When YHI2 in R3m is calculated with DFT-HSE06, the theoretical band-gap energy is 3.62 eV.
When AlZn in R-3m is calculated with DFT-r2SCAN, the Zn-site Vzz is -1.37 ×10²¹ V/m², the ηQ(Zn) is 0.00, the Zn quadrupolar coupling constant CQ (absolute value) is 4.03 MHz, the position of the highest-frequency peak in the zinc NQR spectrum is 1.21 MHz, the Al-site Vzz is 0.25 ×10²¹ V/m² and the ηQ(Al) is 0.00.